crystal; symmetry; case; functional; density of states within about 0.4 eV of the Fermi energy [states/eV per atom]
NbPd₂; Immm, No. 71; W-on-Nb substitution, 11.1% W doping; HSE06; 0.481
Zr₃N₂; R-3c, No. 167; neutral N vacancy defect, 30-atom supercell; LAK; 0.521